{"compound": "rhombohedral ordered AgSn0.5Ge0.5Br3", "space_group": "R3", "method": "r²SCAN+rVV10", "enthalpy of formation [eV per atom]": -0.56}